Tc3Ir [P63/mmc] by r²SCAN -> net magnetic moment 0.00 μB per formula unit
Cu₂WO₆ [P4₂/mnm, no. 136] by r²SCAN -> magnetic moment 0.00 μB per formula unit
Pt₅Cu₂Si [Pbam, no. 55] by r²SCAN -> net magnetisation per formula unit 0.00 μB
Ni₂Ga₃Bi₂ [R-3m, no. 166] by PBE -> total spin moment 0.00 μB/formula unit
Nd₃B₂N₄ [Immm, no. 71] by r²SCAN (remark: 4f moments left out) -> total spin moment 0.00 μB per formula unit
Ti₃Se₄ [C2/m, no. 12] by vdW-DF-cx (remark: other calculations of this phase find no net moment) -> magnetic moment per formula unit 0.93 μB
MnSe [R-3m] by LDA -> magnetic moment 0.00 μB/formula unit
Mn₂CuNiSe₄ [P-42m, no. 111] by LDA+SOC (remark: another spin order may be lower) -> magnetic moment 7.02 μB per formula unit
La2Y3Co [P-1] by r²SCAN -> net moment per formula unit 0.00 μB
VNiSi [P-62m, no. 189] by rSCAN (remark: not the ground state) -> magnetic moment per formula unit 1.54 μB
Zr₂TaWC₄ [R-3m, no. 166] by r²SCAN -> magnetic moment 0.00 μB/formula unit
V₄CuTe₈ [F-43m, no. 216] by LDA -> total spin moment 5.79 μB/formula unit